Cd3MnTe4 (I-42m) was studied in r2SCAN, where its lowest optical vibration at Γ equals 39 cm⁻¹.
Within r2SCAN+rVV10, orthorhombic K2NaSbSeS3 (Cmc2_1, #36) is found to have a lowest optical vibration at Γ of -17 cm⁻¹ and a highest vibration at Γ, with the longitudinal shift of 384 cm⁻¹.
Within r2SCAN+U, Na4Mn3Sb2O10 (P-1) is found to have a lowest optical vibration at Γ of 38 cm⁻¹.
Within r2SCAN+U, trigonal LiMnVF6 (P321, #150) is found to have a lowest optical vibration at Γ of 92 cm⁻¹.